Calculated properties

Fe₂KSe₂ (I4/mmm) was studied in DFT-r2SCAN (remark: other calculations of this phase find no net moment), where its magnetic moment equals 6.51 μB per formula unit.

Within r2SCAN+rVV10, EuInBr3 (Cmcm) is found to have a magnetic moment of 7.0 μB per formula unit.

AgCdInS₃ (Cm) was studied in r2SCAN+rVV10, where its magnetic moment equals 0.00 μB per formula unit.

MnHgBr₂ (C2/m) was studied in DFT-r2SCAN, where its magnetic moment equals 0.00 μB per formula unit.

Within r2SCAN+U, BaNi₂HfO₆ (Immm) is found to have a magnetic moment of 0.00 μB per formula unit.

Within DFT-HSE06, Ti2ZrMoSe8 (C2/m) (remark: another spin order may be lower) is found to have a magnetic moment of 2.13 μB per formula unit.

Fe13Ge2 (P-1) was studied in DFT-r2SCAN, where its magnetic moment equals 33.44 μB per formula unit.

Within DFT (LDA), BeVO₂(PO₄) (P1) is found to have a magnetic moment of 0.00 μB per formula unit.